With r2SCAN meta-GGA, we obtain for MgPtSn2 (Cmcm) a formation enthalpy of -0.41 eV per atom.
Calculations on Mo4Ir (I4/m) with DFT (PBEsol) yield a formation enthalpy of 0.07 eV per atom.
Calculations on Ta2NbRu (Fm-3m) with rMS-RPBEl yield a formation enthalpy of -0.28 eV per atom.
Calculations on trivanadium tetrasulfide (V3S4) (C2/m) with DFT (PBEsol) yield a formation enthalpy of -1.10 eV per atom.
Calculations on Mg3CoCl8 (R-3m) with r2SCAN+U+rVV10 yield a formation enthalpy of -1.88 eV per atom.
Calculations on Ca3Ag2AsP3 (Cm) with r2SCAN meta-GGA yield a formation enthalpy of -0.79 eV per atom.
With r2SCAN meta-GGA, we obtain for Y2Pt9Zn (P4/mmm) a formation enthalpy of -0.82 eV per atom.
Calculations on hafnium monosilicide (HfSi) (Cmmm) with r2SCAN+rVV10 (remark: doubtful: it includes the strain energy of another functional's geometry) yield a formation enthalpy of -0.47 eV per atom. Experiment gives HfSi (Pnma) a formation enthalpy of -34 kcal/mol (298 K, listed as formation energy).
Calculations on Ag5AuSe4 (C2/m) with r2SCAN meta-GGA yield a formation enthalpy of -0.06 eV per atom.
Calculations on SmCuO2 (R-3m) with r2SCAN meta-GGA yield a formation enthalpy of -2.50 eV per atom.
Calculations on Ga5AlN2P4 (P3m1) with r2SCAN meta-GGA yield a formation enthalpy of -0.37 eV per atom.
Calculations on LaZrRh (P4/nmm) with r2SCAN+D4 yield a formation enthalpy of -0.60 eV per atom.
Calculations on La3Ga2Ge3 (Cmcm) with r2SCAN meta-GGA yield a formation enthalpy of -0.87 eV per atom.
With r2SCAN meta-GGA, we obtain for ScPd5S (P4/mmm) a formation enthalpy of -0.63 eV per atom.
Calculations on Cu4SnPbTe6 (Cm) with DFT-LDA (remark: doubtful: it includes the strain energy of another functional's geometry) yield a formation enthalpy of -0.05 eV per atom.
With HSE06 hybrid DFT, we obtain for LaNiGa (C2/m) (remark: doubtful: it includes the strain energy of another functional's geometry) a formation enthalpy of -0.55 eV per atom.